When orthorhombic Sr₃Zn₅ (#43) is calculated with r2SCAN, the cell volume V is 1810 Å³ and the number of formula units Z is 8.
When monoclinic La₃MgCo (#12) is calculated with r2SCAN, the cell volume V is 609.0 Å³ and the number of atoms in the cell is 20.
We ran SOGGA on hexagonal Hf₂OS (#194) and found that its cell volume V (8 atoms) is 109.2 Å³ and its volume per atom is 13.64 Å³.
When monoclinic Ti₆OS₂ (#12) is calculated with r2SCAN, the cell volume V (Z = 2) is 243.7 Å³.
When rhombohedral CuMgScS₃ (#160) is calculated with HSE06, the cell volume V (hexagonal axes) is 660.2 Å³ and the number of atoms in the cell is 36.
When rhombohedral Si₄O₇S (#160) is calculated with r²SCAN+rVV10, the cell volume V (hexagonal axes) is 2454 Å³ and the number of formula units Z is 9.
We ran r2SCAN on tetragonal NiCu₂Ag (#123) and found that its cell volume V is 50.55 Å³ and its number of formula units Z is 1.
We ran r2SCAN on Pb4S2SeTe (P3m1) and found that its cell volume V (8 atoms) is 297.4 Å³ and its volume per atom is 37.17 Å³.
We ran HSE06 on Ag4Cu (I4/mmm) and found that its cell volume V is 166.1 Å³, its number of atoms in the cell is 10 and its volume per atom is 16.61 Å³.
When diamond-cubic Ge (#227) is calculated with GFN1-xTB (tight binding), the cell volume V (8 atoms) is 195.1 Å³.
When monoclinic BaCaAg₂AsP (#12) is calculated with MACE-MPA-0 (machine-learned potential), the cell volume V is 586.4 Å³ and the number of formula units Z is 4.
We ran LDA on tetragonal Pb₂CuCdO₄ (#123) and found that its cell volume V is 125.3 Å³ and its number of formula units Z is 1.
When FeScGeSe5 (P-1) is calculated with r²SCAN+rVV10, the cell volume V (Z = 8) is 1548 Å³.
We ran r2SCAN on monoclinic Si₂B₃ON₅ (#8) and found that its cell volume V (44 atoms) is 519.2 Å³ and its volume per atom is 11.80 Å³.
When monoclinic TaWAl₆ (#12) is calculated with MACE-MPA-0 (machine-learned potential), the cell volume V is 236.3 Å³, the number of formula units Z is 2 and the volume per atom is 14.77 Å³.
When anti-Ruddlesden–Popper Ba₄As₂O is calculated with r²SCAN+rVV10, the cell volume V is 455.0 Å³, the number of formula units Z is 2 and the volume per atom is 32.50 Å³.
We ran r2SCAN on FeB-type ZrGe and found that its cell volume V (Z = 4) is 150.4 Å³ and its volume per atom is 18.80 Å³.
We ran PBEsol on cubic TlHgBr₃ (#221) and found that its cell volume V is 162.9 Å³, its number of formula units Z is 1 and its volume per atom is 32.58 Å³.
When rhombohedral Hf₃Fe₄In (#166) is calculated with r²SCAN+rVV10, the cell volume V (hexagonal axes) is 355.8 Å³ and the number of atoms in the cell is 24.
We ran r²SCAN+rVV10 on hexagonal In₂SeS (#187) and found that its cell volume V is 224.2 Å³ and its number of formula units Z is 2.
When CaCu2GeS4 (I222) is calculated with HSE06, the cell volume V (Z = 2) is 332.9 Å³.
When rhombohedral Fr₃K₂AgSb₂ (#166) is calculated with PBEsol, the cell volume V (hexagonal axes, Z = 3) is 991.0 Å³ and the volume per atom is 41.29 Å³.
When monoclinic CrPd₈Au₂ (#12) is calculated with r2SCAN, the cell volume V is 336.6 Å³ and the number of atoms in the cell is 22.
We ran PBE on hexagonal CdSiN₂ (#187) and found that its cell volume V (Z = 1) is 52.24 Å³.